LuCa₃NP₂ [No. 71] was studied in r²SCAN, where its cell volume V equals 303.6 Å³ and its number of formula units Z equals 2.
Within GGA-PBEsol, intermetallic NiSn₂ [No. 58] is found to have a cell volume V (6 atoms) of 122.8 Å³.
LiPbAlBi2 [Pmmm] was studied in LDA, where its cell volume V equals 149.7 Å³, its number of formula units Z equals 1 and its volume per atom equals 29.95 Å³.
Within r2SCAN+rVV10, LiLaI2 [R-3m] is found to have a cell volume V (hexagonal axes, 12 atoms) of 353.0 Å³ and a volume per atom of 29.42 Å³.
chromium selenide (Cr₂Se₃) [No. 163] was studied in r²SCAN, where its cell volume V equals 409.6 Å³, its number of atoms in the cell equals 20 and its volume per atom equals 20.48 Å³.
thallium mercury selenide (Tl₂Hg₃Se₄) [No. 15] was studied in r²SCAN, where its cell volume V equals 1066 Å³ and its number of formula units Z equals 4.
Within HSE06, intermetallic CrPt₅ [No. 189] (remark: not the ground state) is found to have a cell volume V (Z = 1) of 90.73 Å³.
intermetallic V₇Zn [No. 139] was studied in PET-OMat-S (machine-learned potential), where its cell volume V (16 atoms) equals 217.4 Å³.
intermetallic Ca₁₀CuAg [No. 139] was studied in GGA-PBEsol, where its cell volume V equals 819.0 Å³, its number of atoms in the cell equals 24 and its volume per atom equals 34.12 Å³.
Zr2MoPd [Fm-3m] was studied in GGA-PBEsol, where its cell volume V equals 285.2 Å³ and its number of atoms in the cell equals 16.
GaBiSe2 [C2/m] was studied in MACE-MPA-0 (machine-learned potential), where its cell volume V (Z = 2) equals 220.1 Å³ and its volume per atom equals 27.52 Å³.
chalcopyrite CaGeN₂ was studied in r²SCAN, where its cell volume V (Z = 4) equals 210.2 Å³ and its volume per atom equals 13.14 Å³.
Within GGA-PBEsol, yttrium scandium indium nitride (YSc₃InN₅) [No. 63] is found to have a cell volume V of 486.8 Å³ and a number of atoms in the cell of 40.
Within r2SCAN+rVV10, Sr5LaSe6 [C2/m] is found to have a cell volume V (Z = 2) of 714.7 Å³.
Within GGA-PBEsol, Pt₂GeSi [No. 51] is found to have a cell volume V of 120.6 Å³ and a number of atoms in the cell of 8.
intermetallic HfTiIr₄Ga₂ [No. 65] was studied in HSE06, where its cell volume V equals 238.1 Å³, its number of formula units Z equals 2 and its volume per atom equals 14.88 Å³.